1. Cu2InGaSe4 in I-42m, #121: r2SCAN + SOC (remark: The undoped crystal's own electrons and holes change the coefficient by 10 μV/K or more up to 10¹⁹ per cm³ at 300 K, up to 10¹⁹ at 600 K and up to 10²⁰ at 900 K, and the second set's often at heavier doping and lower temperature too. Those values, of which some even have their sign reversed, hang on the gap, and on giving electrons and holes the same relaxation time. r2SCAN usually makes a gap too narrow. HSE06 gives these bands a gap of 0.78 eV) intrinsic S at T = 300 K (DOS scattering model) -108 uV/K, intrinsic S at T = 600 K (DOS scattering model) -59 uV/K, intrinsic S at T = 900 K (DOS scattering model) -45 uV/K
2. RbNdTe2 in R-3m, #166: DFT-HSE06 intrinsic S at T = 900 K (DOS scattering model) -40 uV/K
3. stannum indium sulfide in R3m, #160: HSE06 + SOC intrinsic S at T = 900 K (DOS scattering model) -597 uV/K
4. DyCdGa in P-62m: DFT-HSE06 intrinsic S at T = 300 K (DOS scattering model) 2 uV/K, intrinsic S at T = 600 K (DOS scattering model) 5 uV/K, intrinsic S at T = 900 K (DOS scattering model) 5 uV/K
5. Ba4Bi2O in P2_1/m, #11: r2SCAN + SOC (remark: The undoped crystal's own electrons and holes change the coefficient by 10 μV/K or more up to 10¹⁸ per cm³ at 600 K and up to 10¹⁹ at 900 K, and the second set's often at heavier doping and lower temperature too. Those values hang on the gap, and on giving electrons and holes the same relaxation time. r2SCAN usually makes a gap too narrow. HSE06 gives these bands a gap of 0.61 eV) intrinsic S at T = 300 K (DOS scattering model) -754 uV/K, intrinsic S at T = 600 K (DOS scattering model) -325 uV/K, intrinsic S at T = 900 K (DOS scattering model) -188 uV/K
6. beta-magnesium silver antimonide: r2SCAN + SOC (remark: The undoped crystal's own electrons and holes change the coefficient by 10 μV/K or more up to 10²¹ per cm³ at 300 K, up to 10²¹ at 600 K and up to 10²¹ at 900 K, and the second set's often at heavier doping and lower temperature too. Those values hang on the overlap, and on giving electrons and holes the same relaxation time. r2SCAN can close a real gap. HSE06 gives these bands no gap) intrinsic S at T = 300 K (DOS scattering model) 5 uV/K, intrinsic S at T = 600 K (DOS scattering model) 5 uV/K, intrinsic S at T = 900 K (DOS scattering model) -1 uV/K
7. tantalum diarsenide in C2/m, #12: HSE06 + SOC intrinsic S at T = 300 K (DOS scattering model) -52 uV/K, intrinsic S at T = 600 K (DOS scattering model) -56 uV/K, intrinsic S at T = 900 K (DOS scattering model) -49 uV/K
8. Ba2ScTaS6 in P2_1/c, #14: r2SCAN + SOC (remark: The undoped crystal's own electrons and holes change the coefficient by 10 μV/K or more up to 10¹⁹ per cm³ at 900 K, and the second set's often at heavier doping and lower temperature too. Those values, of which some even have their sign reversed, hang on the gap, and on giving electrons and holes the same relaxation time. r2SCAN usually makes a gap too narrow. HSE06 gives these bands a gap of 1.47 eV) intrinsic S at T = 600 K (DOS scattering model) -820 uV/K, intrinsic S at T = 900 K (DOS scattering model) -592 uV/K
9. Ti2NiRuSb2 in I-42d, #122: HSE06 + SOC intrinsic S at T = 600 K (DOS scattering model) -93 uV/K, intrinsic S at T = 900 K (DOS scattering model) -146 uV/K
10. Sc2GeTe4 in C2/m, #12: HSE06 + SOC intrinsic S at T = 300 K (DOS scattering model) -130 uV/K, intrinsic S at T = 600 K (DOS scattering model) -10 uV/K, intrinsic S at T = 900 K (DOS scattering model) -8 uV/K
11. Cs2Ni3S4 in P6_3/mmc, #194: r2SCAN + SOC (remark: The undoped crystal's own electrons and holes change the coefficient by 10 μV/K or more up to 10¹⁹ per cm³ at 900 K, and the second set's often at heavier doping and lower temperature too. Those values, of which some even have their sign reversed, hang on the gap, and on giving electrons and holes the same relaxation time. r2SCAN usually makes a gap too narrow) intrinsic S at T = 600 K (DOS scattering model) -659 uV/K, intrinsic S at T = 900 K (DOS scattering model) -528 uV/K
12. KAuSe2 in P4/mbm: r2SCAN + SOC (remark: The undoped crystal's own electrons and holes change the coefficient by 10 μV/K or more up to 10¹⁹ per cm³ at 900 K, and the second set's often at heavier doping and lower temperature too. Those values, of which some even have their sign reversed, hang on the gap, and on giving electrons and holes the same relaxation time. r2SCAN usually makes a gap too narrow. HSE06 gives these bands a gap of 1.60 eV) intrinsic S at T = 600 K (DOS scattering model) 57 uV/K, intrinsic S at T = 900 K (DOS scattering model) -53 uV/K
13. AgInGeSe4 in I-4: r2SCAN + SOC intrinsic S at T = 900 K (DOS scattering model) -682 uV/K
14. BaCdPF in P4/nmm, #129: HSE06 + SOC intrinsic S at T = 900 K (DOS scattering model) -956 uV/K
15. Ca2AgSi3 in Fmmm, #69: HSE06 + SOC intrinsic S at T = 300 K (DOS scattering model) -2 uV/K, intrinsic S at T = 600 K (DOS scattering model) -6 uV/K, intrinsic S at T = 900 K (DOS scattering model) -8 uV/K
16. HoMgIn in P-62m, #189: DFT-HSE06 intrinsic S at T = 300 K (DOS scattering model) 2 uV/K, intrinsic S at T = 600 K (DOS scattering model) 4 uV/K, intrinsic S at T = 900 K (DOS scattering model) 4 uV/K
17. CaCdPb in P-62m: HSE06 + SOC intrinsic S at T = 300 K (DOS scattering model) -28 uV/K, intrinsic S at T = 600 K (DOS scattering model) -22 uV/K, intrinsic S at T = 900 K (DOS scattering model) -14 uV/K
18. NaP15 in P-1, #2: r2SCAN + SOC intrinsic S at T = 900 K (DOS scattering model) -701 uV/K
19. LaY2In3Te6 in C2/m: HSE06 + SOC intrinsic S at T = 300 K (DOS scattering model) 459 uV/K, intrinsic S at T = 600 K (DOS scattering model) 236 uV/K, intrinsic S at T = 900 K (DOS scattering model) 167 uV/K
20. NbFeP in Pnma, #62: r2SCAN + SOC (remark: The undoped crystal's own electrons and holes change the coefficient by 10 μV/K or more up to 10²¹ per cm³ at 300 K, up to 10²¹ at 600 K and up to 10²¹ at 900 K, and the second set's often at heavier doping and lower temperature too. Those values, of which some even have their sign reversed, hang on the overlap, and on giving electrons and holes the same relaxation time. r2SCAN can close a real gap) intrinsic S at T = 300 K (DOS scattering model) -1 uV/K, intrinsic S at T = 600 K (DOS scattering model) -2 uV/K, intrinsic S at T = 900 K (DOS scattering model) 0 uV/K
21. AgIn5Se4S4 in P-42m, #111: HSE06 + SOC intrinsic S at T = 900 K (DOS scattering model) -634 uV/K
22. Ba2HfSe4 in I4/mmm, #139: HSE06 + SOC intrinsic S at T = 600 K (DOS scattering model) -963 uV/K, intrinsic S at T = 900 K (DOS scattering model) -663 uV/K
23. Li4RhH5 in I4/mmm, #139: r2SCAN + SOC (remark: The undoped crystal's own electrons and holes change the coefficient by 10 μV/K or more up to 10²¹ per cm³ at 300 K, up to 10²¹ at 600 K and up to 10²¹ at 900 K, and the second set's often at heavier doping and lower temperature too. Those values, of which some even have their sign reversed, hang on the overlap, and on giving electrons and holes the same relaxation time. r2SCAN can close a real gap) intrinsic S at T = 300 K (DOS scattering model) 6 uV/K, intrinsic S at T = 600 K (DOS scattering model) 10 uV/K, intrinsic S at T = 900 K (DOS scattering model) 12 uV/K
24. DyMgIn in P-62m: DFT-HSE06 intrinsic S at T = 300 K (DOS scattering model) 5 uV/K, intrinsic S at T = 600 K (DOS scattering model) 7 uV/K, intrinsic S at T = 900 K (DOS scattering model) 7 uV/K
25. Sr2AgCuO4 in P4/mmm, #123: r2SCAN + SOC (remark: The undoped crystal's own electrons and holes change the coefficient by 10 μV/K or more up to 10²¹ per cm³ at 300 K, up to 10²¹ at 600 K and up to 10²¹ at 900 K, and the second set's often at heavier doping and lower temperature too. Those values hang on the overlap, and on giving electrons and holes the same relaxation time. r2SCAN can close a real gap. HSE06 gives these bands no gap) intrinsic S at T = 300 K (DOS scattering model) 6 uV/K, intrinsic S at T = 600 K (DOS scattering model) 9 uV/K, intrinsic S at T = 900 K (DOS scattering model) 5 uV/K
26. cubic rubidium lead trichloride: HSE06 + SOC intrinsic S at T = 900 K (DOS scattering model) 178 uV/K
27. GaAl3P4 in P-43m, #215: r2SCAN + SOC intrinsic S at T = 900 K (DOS scattering model) -538 uV/K
28. Cu2HgSiTeS3 in Cm: r2SCAN + SOC (remark: The undoped crystal's own electrons and holes change the coefficient by 10 μV/K or more up to 10¹⁸ per cm³ at 600 K and up to 10¹⁹ at 900 K, and the second set's often at heavier doping and lower temperature too. Those values, of which some even have their sign reversed, hang on the gap, and on giving electrons and holes the same relaxation time. r2SCAN usually makes a gap too narrow. HSE06 gives these bands a gap of 1.21 eV) intrinsic S at T = 300 K (DOS scattering model) -841 uV/K, intrinsic S at T = 600 K (DOS scattering model) -422 uV/K, intrinsic S at T = 900 K (DOS scattering model) -288 uV/K
29. Ag2CdSnS4 in Pmn2_1, #31: r2SCAN + SOC (remark: The undoped crystal's own electrons and holes change the coefficient by 10 μV/K or more up to 10¹⁹ per cm³ at 900 K, and the second set's often at heavier doping and lower temperature too. Those values hang on the gap, and on giving electrons and holes the same relaxation time. r2SCAN usually makes a gap too narrow. HSE06 gives these bands a gap of 1.41 eV) intrinsic S at T = 600 K (DOS scattering model) -623 uV/K, intrinsic S at T = 900 K (DOS scattering model) -408 uV/K
30. LaYCu2O2Te2 in P4mm, #99: HSE06 + SOC intrinsic S at T = 900 K (DOS scattering model) 468 uV/K
31. anti-NiAs-type rhodium monoboride: r2SCAN + SOC (remark: The undoped crystal's own electrons and holes change the coefficient by 10 μV/K or more up to 10²¹ per cm³ at 300 K, up to 10²¹ at 600 K and up to 10²¹ at 900 K, and the second set's often at heavier doping and lower temperature too. Those values hang on the overlap, and on giving electrons and holes the same relaxation time. r2SCAN can close a real gap. HSE06 gives these bands no gap) intrinsic S at T = 300 K (DOS scattering model) 0 uV/K, intrinsic S at T = 600 K (DOS scattering model) 1 uV/K, intrinsic S at T = 900 K (DOS scattering model) 1 uV/K
32. Cu2HgSiTe2Se2 in C2: HSE06 + SOC intrinsic S at T = 600 K (DOS scattering model) -604 uV/K, intrinsic S at T = 900 K (DOS scattering model) -408 uV/K